Simulation summary

PBEsol predicts that PbPt2Hf (P4/mmm, No. 123) has a unit cell volume of 74.67 Å³ and a number of atoms in the cell of 4.
PBE gives HfSiO4 (F-43m) a unit cell volume (24 atoms) of 564.2 Å³ and a volume per atom of 23.51 Å³.